Q: What does r²SCAN give for rhombohedral lithium strontium gold oxide LiSr3AuO6 (space group R-3c)?
A: The d_NN(Au–O) is 2.01 Å, the d_NN(Li–O) is 2.27 Å and the d_NN(Sr–O) is 2.47 Å.

Q: What does r2SCAN+U give for orthorhombic lanthanum iron oxide La2FeO5 (space group Pnma) (remark: has imaginary modes)?
A: The wavenumber of the most imaginary phonon mode is -70 cm-1.